First-principles data

crystal  symmetry  method  result
tetragonal Ba$_5$SnBr$_4$  #87  r2SCAN meta-GGA  rms Fermi velocity 5.25 10⁵ m/s; Drude plasma frequency for E ∥ a 2.69 eV; plasma frequency ω$_p$ along b 2.69 eV; plasma frequency ω$_p$ along c 3.20 eV
1T-niobium disulphide  -  r2SCAN meta-GGA  rms Fermi velocity 5.00 10⁵ m/s; Drude plasma frequency for E ∥ a 5.24 eV; plasma frequency ω$_p$ along b 5.24 eV; plasma frequency ω$_p$ along c 2.42 eV; average in-plane plasma frequency (r2SCAN) 5.24 eV
cubic Ga$_3$Ge  #225  r2SCAN meta-GGA  rms Fermi velocity 15.66 10⁵ m/s; Drude plasma frequency for E ∥ a 11.92 eV; plasma frequency ω$_p$ along b 11.92 eV; plasma frequency ω$_p$ along c 11.92 eV
Ni2Zn3Ge  Fd-3m  r2SCAN meta-GGA  rms Fermi velocity 6.08 10⁵ m/s; Drude plasma frequency for E ∥ a 4.77 eV; plasma frequency ω$_p$ along b 4.77 eV; plasma frequency ω$_p$ along c 4.77 eV